| Crystal | Symmetry | System | Method | Lowest optical phonon at the zone centre (negative if imaginary) [cm⁻¹] |
|---|---|---|---|---|
| ordered In0.5Al0.5Te | No. 9 | - | PBEsol | 15.29 |
| Ta5Zr | Cmmm | on the lattice of Ta5Nb | HSE06 | 12.45 |